tetragonal lutetium pyrogermanate by hybrid DFT (HSE06) → volume of the unit cell 557.0 Å³, number of formula units Z 4
CsRbTeSe [P3m1] by DFT (r2SCAN) → volume of the unit cell (4 atoms) 186.6 Å³
palladium thiophosphate (Pd3P2S8) [P-3m1] by r2SCAN+D3(BJ) → volume of the unit cell (13 atoms) 295.0 Å³, volume per atom 22.69 Å³
RhKS2 [P-3m1] by DFT (r2SCAN) → volume of the unit cell 80.93 Å³, number of formula units Z 1, volume per atom 20.23 Å³
Sn2Cu2Pr [P4/nmm] by MACE-MPA-0 (machine-learned potential) → volume of the unit cell 215.5 Å³, number of atoms in the cell 10
In6Zn3Hf2La [C2/m] by MACE-MPA-0 (machine-learned potential) → volume of the unit cell 525.0 Å³, number of formula units Z 2
CsNaSe [P4/nmm] by PET-OMAD-S (machine-learned potential) → volume of the unit cell 195.8 Å³, number of atoms in the cell 6
Ag17Cu23 [P1] by revTPSS → volume of the unit cell (Z = 1) 546.4 Å³
Lu6Ge4O17 [P2/c] by hybrid DFT (HSE06) → volume of the unit cell (Z = 2) 739.3 Å³
Ga3Pd5 [Cmmm] by DFT (PBE) → volume of the unit cell 240.5 Å³, number of atoms in the cell 16, volume per atom 15.03 Å³
RbTlSe3 [Cmc21] by r2SCANh → volume of the unit cell 646.8 Å³, number of atoms in the cell 20, volume per atom 32.34 Å³
RbSiH2 [C2] by r2SCAN+D4 → volume of the unit cell 380.2 Å³, number of atoms in the cell 16, volume per atom 23.76 Å³
FeGaLa2O6 [R-3] by SevenNet-l3i5 (machine-learned potential) (remark: not the ground state) → volume of the unit cell (hexagonal axes, 30 atoms) 369.1 Å³
CuAgSb [P4/nmm] by vdW-DF3-opt2 → volume of the unit cell (6 atoms) 112.6 Å³
Sb2SSeTe [R3m] by PBE+D3(BJ) → volume of the unit cell (hexagonal axes, Z = 3) 403.9 Å³
ZnCa2O3 [Immm] by MACE-MPA-0 (machine-learned potential) → volume of the unit cell (Z = 2) 153.1 Å³
Li3Cu2Au4 [C2/m] by DFT (PBEsol) → volume of the unit cell 258.8 Å³, number of atoms in the cell 18
Fe5W3 [P4/mmm] by DFT (PBEsol) → volume of the unit cell 100.8 Å³, number of atoms in the cell 8
NiLaSb2 [P4/nmm] by r2SCAN+rVV10 → volume of the unit cell 194.2 Å³, number of atoms in the cell 8
C16 CuAl2 by PET-OMat-S (machine-learned potential) → volume of the unit cell 178.5 Å³, number of formula units Z 4, volume per atom 14.87 Å³
WTiS2Se2 [P-3m1] by r2SCAN+D3(BJ)-ATM → volume of the unit cell (12 atoms) 240.8 Å³
SrMgSe2 [R-3m] by DFT (r2SCAN) → volume of the unit cell (hexagonal axes, Z = 3) 304.6 Å³, volume per atom 25.38 Å³
W2Se3Te [P3m1] by PBE+D3(BJ) → volume of the unit cell 124.9 Å³, number of formula units Z 1, volume per atom 20.81 Å³
Al2Ga2CsSb3Te2 [P-4m2] by r2SCAN+rVV10 → volume of the unit cell (10 atoms) 317.4 Å³
ordered Sn0.5Si1.5GeC [Pm] by GFN1-xTB (tight binding) (remark: doubtful: it relaxed to a cell whose proportions differ from the given one's by over 8%) → volume of the unit cell 127.5 Å³, number of atoms in the cell 8
Cs4Sb2IBrCl10 [P4/mmm] by HSEsol → volume of the unit cell 1201 Å³, number of formula units Z 2, volume per atom 33.36 Å³
La4O4TeS2 [Amm2] by DFT (r2SCAN) → volume of the unit cell (22 atoms) 471.9 Å³, volume per atom 21.45 Å³
OsZrP [P-62m] by DFT (r2SCAN) → volume of the unit cell (Z = 3) 138.1 Å³
C11H19NO [P-1] by r2SCAN+rVV10 → volume of the unit cell (Z = 2) 523.5 Å³
cubic barium zirconate by DFT (r2SCAN) → volume of the unit cell (5 atoms) 74.41 Å³
Mg2Bi2CaSi3O12 [I4_1/acd] by hybrid DFT (HSE06) → volume of the unit cell 1837 Å³, number of formula units Z 8
Sr2Si5N8 [Pmn2_1] by vdW-DF3-opt2 → volume of the unit cell 366.0 Å³, number of atoms in the cell 30, volume per atom 12.20 Å³